Task: estimate the r2SCAN+DMFT at 600 K result for Ba<sub>3</sub>PbNiCrRe<sub>2</sub>O<sub>12</sub> in No. 160 (double counting: following, bands: r2scan, kelvin: 600) (remark: with mostly assumed scattering).
Answer: S²σ (paramagnetic, DMFT, T = 600 K) 2.3 μW/(cm K²) and electronic thermal conductivity κ<sub>e</sub> in the paramagnetic state at 600 K from DMFT 3.8 W/m-K